When MnFe3In3GaO12 [Cmcm] is calculated with r2SCAN+U, the conventional cell volume (Z = 4) is 913.6 Å³.
When K2InGaS4 [I-4] is calculated with hybrid DFT (HSE06), the conventional cell volume is 441.6 Å³, the number of formula units Z is 2 and the volume per atom is 27.60 Å³.
We ran PW91 on Sr2Cu3O4I2 [I4/mmm] and found that its conventional cell volume is 454.5 Å³ and its number of formula units Z is 2.
When V5Se2S2 [C2/m] is calculated with DFT (PBEsol), the conventional cell volume is 258.5 Å³, the number of formula units Z is 2 and the volume per atom is 14.36 Å³.
We ran EAM (force field) on CoPdNi4 [Cmmm] and found that its conventional cell volume is 140.1 Å³ and its number of atoms in the cell is 12.
When MnNiSi [P63/mmc] is calculated with DFT (r2SCAN), the conventional cell volume (6 atoms) is 71.46 Å³ and the volume per atom is 11.91 Å³.
When InGaBSb3 [Imm2] is calculated with DFT (r2SCAN), the conventional cell volume is 323.0 Å³, the number of formula units Z is 2 and the volume per atom is 26.91 Å³.
We ran r2SCANh on Co3Al2Si3O12 garnet and found that its conventional cell volume is 1486 Å³ and its number of atoms in the cell is 160.
We ran DFT (PBEsol) on NbRh7 [Fm-3m] and found that its conventional cell volume (32 atoms) is 443.9 Å³.
We ran r2SCAN+U on Cu3TiO4 [P2/m] and found that its conventional cell volume (8 atoms) is 92.16 Å³ and its volume per atom is 11.52 Å³.
We ran MACE-MPA-0 (machine-learned potential) on HfAuGa [P-62m] and found that its conventional cell volume (Z = 3) is 164.1 Å³.
We ran DFT (PBEsol) on In3Ga2AsSb4 [Imm2] and found that its conventional cell volume is 617.0 Å³ and its number of formula units Z is 2.
When Ni2CoAl4 [P4/mmm] is calculated with MACE-MPA-0 (machine-learned potential), the conventional cell volume (Z = 1) is 92.82 Å³.
We ran PET-MAD-S 1.6 (machine-learned potential) on MgGaAlSe2TeS [P1] and found that its conventional cell volume is 184.9 Å³, its number of formula units Z is 1 and its volume per atom is 26.42 Å³.
When LaFeAs2 [Pmma] is calculated with DFT (r2SCAN), the conventional cell volume is 338.4 Å³, the number of atoms in the cell is 16 and the volume per atom is 21.15 Å³.
We ran DFT (LDA) on Hf2MoC3 [P-3m1] and found that its conventional cell volume is 67.26 Å³, its number of atoms in the cell is 6 and its volume per atom is 11.21 Å³.